Computed values

La₃Al₃Ga₂SnO₁₄ in P321, #150 was studied in DFT-r2SCAN, where its unit cell volume (23 atoms) equals 297.5 Å³.
Within PBE+SOC, B3 aluminum antimonide is found to have a unit cell volume of 242.2 Å³ and a number of atoms in the cell of 8.